DFT results

At the DD-RSH-CAM level, Cr_Zr in ZrHfO4 (Cmmm, orthorhombic) shows a transition level ε(-1/-2) measured from the VBM of 4.96 eV and a transition level ε(-1/-2) measured down from the CBM of 1.48 eV.
At the r2SCAN+rVV10 with HSE06 band edges level, F_O in ethylene glycol (C2H6O2) (Wyckoff site 4a, x = 0.23, y = 0.51, z = 0.65) shows an E_ZPL (electron capture, initial charge +1) of 3.94 eV and a classical CC-diagram barrier to nonradiative electron trapping by a defect of charge +1 of 0.06 eV.
At the r2SCAN+U level, CsV2WO8 (P-3m1) shows a volume per atom of 18.4 A^3/atom.
At the r2SCAN+rVV10 level, orthorhombic ScLiCs2As2 (Ibam, orthorhombic) shows an E_f of -0.99 eV/atom.